- VOF3 (Pm): HSE06 calculated Eg (direct) 4.78 eV, calculated band gap including spin-orbit coupling 4.73 eV
- RbLu5Te8 (rubidium lutetium telluride) (C2/m): r2SCAN+rVV10 calculated Eg (direct) 1.27 eV, calculated band gap including spin-orbit coupling 0.81 eV
- Cr4SeS5 (P1): HSE06 calculated Eg (direct) 1.29 eV
- PbMn(PO4)2 (C2/m): HSE06 calculated Eg (direct) 3.22 eV, calculated band gap including spin-orbit coupling 3.21 eV
- C10H8AuCl2N3O3 (C2/c): HSE06 calculated Eg (direct) 2.69 eV, calculated band gap including spin-orbit coupling 2.75 eV, calculated minimum direct band gap with spin-orbit coupling 2.75 eV
- Tl2BiNpO6 (thallium bismuth neptunium oxide) (Fm-3m): r2SCAN calculated Eg (direct) 0.55 eV, calculated band gap including spin-orbit coupling 0.36 eV
- CaHfS3 (Pnma): HSE06 calculated Eg (direct) 2.34 eV, calculated band gap including spin-orbit coupling 2.28 eV
- Cu2OF2 (Fddd): HSE06 calculated Eg (direct) 4.15 eV
- CdMnPoO6 (P-31c): HSE06 calculated Eg (direct) 2.56 eV, calculated band gap including spin-orbit coupling 2.57 eV
- Mg4Zn4P12ON24 (R3m): HSE06 calculated Eg (direct) 3.90 eV
- Sb8Se3S9 (P-1): HSE06+D3 calculated Eg (direct) 1.63 eV, calculated band gap including spin-orbit coupling 1.53 eV, crystal density 5.28 g/cc, decomposition energy ΔEd (compound minus competing phases) 3 meV per atom
- BiFePtO6 (bismuth iron platinum oxide) (P-31c): HSE06 calculated Eg (direct) 0.37 eV